crystal; space group; method; unscreened Drude plasma frequency ħω_p [eV]; smallest principal Drude plasma energy ħω_p [eV]; lowest volume plasmon energy Ep [eV]; width of the transparent region above the plasmon frequency [eV]; solar absorptance of an opaque sample [%]; visible light transmittance of a 10 nm film [%]
Sc2TiB6; P6/mmm; DFT (r2SCAN); 4.84; 4.35; 1.37; 0.00; 48; 26